First-principles data

Q: What does PET-OMat-S (machine-learned potential) give for orthorhombic Ti$_{3}$Pt$_{3}$SnSi$_{2}$ (space group #44)?
A: The unit cell volume (18 atoms) is 325.4 Å³.

Q: What does MACE-MPA-0 (machine-learned potential) give for orthorhombic ordered Si$_{0.5}$Ge$_{0.5}$ (space group #26)?
A: The unit cell volume (12 atoms) is 260.8 Å³ and the volume per atom is 21.74 Å³.

Task: estimate the PET-OMAD-S (machine-learned potential) result for triclinic YAl$_{2}$Hf$_{3}$C$_{5}$N (space group #1).
Answer: unit cell volume (12 atoms) 145.1 Å³

Q: What does r²SCAN+rVV10 give for monoclinic HfSe$_{2}$Cl$_{2}$ (space group #12)?
A: The unit cell volume (20 atoms) is 488.2 Å³ and the volume per atom is 24.41 Å³.

Q: What does PBEsol give for Ag2CdSe4 (space group I41/a)?
A: The unit cell volume is 620.7 Å³, the number of formula units Z is 4 and the volume per atom is 22.17 Å³.

Q: What does r²SCAN give for monoclinic MgPH (space group #5)?
A: The unit cell volume (Z = 4) is 208.2 Å³.

Q: What does r²SCAN+rVV10 give for trigonal TlAgCeCl$_{6}$ (space group #163)?
A: The unit cell volume is 553.0 Å³ and the number of formula units Z is 2.

Task: estimate the PBEsol result for Cd3Pt4Li (space group I4/mmm).
Answer: unit cell volume 254.2 Å³ and number of formula units Z 2

Q: What does PBEsol give for cubic LiRuNiGa (space group #216)?
A: The unit cell volume is 192.7 Å³, the number of atoms in the cell is 16 and the volume per atom is 12.05 Å³.

Task: estimate the PBEsol result for tetragonal ordered Sn$_{0.25}$Si$_{0.75}$ (space group #115).
Answer: unit cell volume 92.94 Å³ and number of atoms in the cell 4

Q: What does r²SCAN0 give for triclinic Ca$_{16}$MnZr$_{15}$O$_{48}$ (space group #2)?
A: The unit cell volume is 1006 Å³, the number of atoms in the cell is 80 and the volume per atom is 12.57 Å³.

Task: estimate the r²SCAN result for tetragonal Rh$_{2}$ZnSi (space group #123).
Answer: unit cell volume 51.84 Å³ and number of formula units Z 1

Q: What does r²SCAN+U give for monoclinic Fe$_{2}$OF$_{3}$ (space group #12)?
A: The unit cell volume is 297.4 Å³ and the number of atoms in the cell is 24.

Task: estimate the PBE result for chalcopyrite magnesium silicon arsenide (space group #122).
Answer: unit cell volume 385.3 Å³ and number of formula units Z 4

Q: What does r²SCAN+rVV10 give for AgAlTeS (space group Cc)?
A: The unit cell volume (Z = 4) is 403.5 Å³.

Q: What does r²SCAN give for orthorhombic Sc$_{4}$CSe$_{3}$ (space group #65)?
A: The unit cell volume is 295.4 Å³ and the number of atoms in the cell is 16.

Q: What does PBEsol give for cubic rhodium monotelluride (space group #221)?
A: The unit cell volume (Z = 1) is 36.12 Å³ and the volume per atom is 18.06 Å³.

Q: What does PBE give for Sr2CrMoO8 (space group I-4m2) (remark: doubtful)?
A: The unit cell volume (Z = 2) is 400.3 Å³ and the volume per atom is 16.68 Å³.

Task: estimate the PBEsol result for Cd3SSe2 (space group R3).
Answer: unit cell volume (hexagonal axes, Z = 6) 973.9 Å³ and volume per atom 27.05 Å³

Task: estimate the PBEsol result for orthorhombic Al$_{2}$BiSbO$_{8}$ (space group #71).
Answer: unit cell volume (24 atoms) 258.2 Å³

Task: estimate the r²SCAN result for tetragonal Fr$_{3}$Sb (space group #139).
Answer: unit cell volume 422.2 Å³ and number of atoms in the cell 8

Q: What does PET-MAD-S 1.6 (machine-learned potential) give for rhombohedral MoSiC$_{2}$ (space group #160)?
A: The unit cell volume (hexagonal axes) is 138.2 Å³, the number of formula units Z is 3 and the volume per atom is 11.52 Å³.

Q: What does r²SCAN+rVV10 give for monoclinic Na$_{2}$SrNpTe$_{4}$ (space group #10)?
A: The unit cell volume is 265.6 Å³ and the number of formula units Z is 1.

Task: estimate the r²SCAN result for tetragonal Zr$_{4}$Cu$_{3}$ (space group #139).
Answer: unit cell volume (Z = 2) 254.6 Å³